DFT results

r2SCAN+rVV10 run on Ag2 Cl8 Rb1 Tc1 (P-1) finished: total spin moment per formula unit = 0.00 μB
r2SCAN+rVV10 run on As3 Li1 Si3 (Pbam) finished: total spin moment per formula unit = 0.00 μB
r²SCAN run on Fe5As (C2/m) finished: total spin moment per formula unit = 13.49 μB
r2SCAN+rVV10 run on Cs1 Pt1 Rb1 (P63/mmc) finished: total spin moment per formula unit = 0.00 μB